First-principles data

At the r2SCAN + SOC level, p-type transport in K₃BAs₂ (space group C2/c, No. 15) shows a maximum PF/τ at 300 K of 5.8 ×10¹⁰ W/(m K² s), a maximum PF/τ at 600 K of 15 ×10¹⁰ W/(m K² s) and a maximum PF/τ at 900 K of 22 ×10¹⁰ W/(m K² s).

According to HSE06 + SOC, electrons in the conduction band of Mg₂Ga₂Se₅ (space group P3̄m1, No. 164) has a largest ratio of power factor to scattering time at 900 K with a thermopower of at least 100 μV/K in magnitude of 8.1 ×10¹⁰ W/(m K² s).

At the HSE06 + SOC level, holes in CuAu-I ordered InGaAs2 (space group P-4m2) shows a largest ratio of power factor to scattering time at 300 K with a thermopower of at least 100 μV/K in magnitude of 5.6 ×10¹⁰ W/(m K² s) and a largest ratio of power factor to scattering time at 600 K with a thermopower of at least 100 μV/K in magnitude of 22 ×10¹⁰ W/(m K² s).

According to HSE06 + SOC, electrons in the conduction band of BaIn(BF₄)F₂ (space group P1, No. 1) has a largest ratio of power factor to scattering time at 600 K with a thermopower of at least 100 μV/K in magnitude of 10 ×10¹⁰ W/(m K² s).

According to r2SCAN + SOC, electrons in the conduction band of CaSnS₂F (space group P4/nmm, No. 129) (remark: The undoped crystal's own electrons and holes change the coefficient by 10 μV/K or more up to 10²¹ per cm³ at 300 K, up to 10²¹ at 600 K and up to 10²¹ at 900 K, and the second set's often at heavier doping and lower temperature too. Those values hang on the overlap, and on giving electrons and holes the same relaxation time. r2SCAN can close a real gap) has a maximum PF/τ at 600 K of 1.2 ×10¹⁰ W/(m K² s) and a maximum PF/τ at 900 K of 2.4 ×10¹⁰ W/(m K² s).

According to HSE06 + SOC, electrons in the conduction band of BiGeTe₃ (space group P3̄1m, No. 162) has a maximum PF/τ at 300 K of 3.8 ×10¹⁰ W/(m K² s), a maximum PF/τ at 600 K of 14 ×10¹⁰ W/(m K² s) and a maximum PF/τ at 900 K of 26 ×10¹⁰ W/(m K² s).

According to HSE06 + SOC, p-type transport in Sr₂CaO₃ (space group P3̄m1, No. 164) has a maximum PF/τ at 300 K of 25 ×10¹⁰ W/(m K² s), a maximum PF/τ at 600 K of 68 ×10¹⁰ W/(m K² s) and a maximum PF/τ at 900 K of 88 ×10¹⁰ W/(m K² s).

According to HSE06 + SOC, electrons in the conduction band of Ga₂S₃ (digallium trisulfide) (space group R3̄m, No. 166) has a maximum PF/τ at 300 K of 7.7 ×10¹⁰ W/(m K² s), a maximum PF/τ at 600 K of 22 ×10¹⁰ W/(m K² s) and a maximum PF/τ at 900 K of 42 ×10¹⁰ W/(m K² s).

At the r2SCAN + SOC level, p-type transport in ordered Ba₀.₅Sr₀.₅CO₃ (space group C2/c, No. 15) shows a maximum PF/τ at 300 K of 11 ×10¹⁰ W/(m K² s), a maximum PF/τ at 600 K of 16 ×10¹⁰ W/(m K² s) and a maximum PF/τ at 900 K of 18 ×10¹⁰ W/(m K² s).

According to HSE06 + SOC, holes in CaAs (space group P-62m) has a largest ratio of power factor to scattering time at 300 K with a thermopower of at least 100 μV/K in magnitude of 2.8 ×10¹⁰ W/(m K² s) and a largest ratio of power factor to scattering time at 600 K with a thermopower of at least 100 μV/K in magnitude of 11 ×10¹⁰ W/(m K² s).

At the HSE06 + SOC level, p-type transport in ordered Rb₀.₅Li₀.₅BH₄ (space group Cmc2₁, No. 36) (remark: The holes are so heavy that they may hop rather than move in bands, which the calculation assumes) shows a maximum PF/τ at 300 K of 18 ×10¹⁰ W/(m K² s), a maximum PF/τ at 600 K of 22 ×10¹⁰ W/(m K² s) and a maximum PF/τ at 900 K of 24 ×10¹⁰ W/(m K² s).

According to r2SCAN + SOC, holes in BaCa2Ti2H14 (space group I4/mmm) has a maximum PF/τ at 300 K of 8.8 ×10¹⁰ W/(m K² s), a maximum PF/τ at 600 K of 17 ×10¹⁰ W/(m K² s) and a maximum PF/τ at 900 K of 24 ×10¹⁰ W/(m K² s).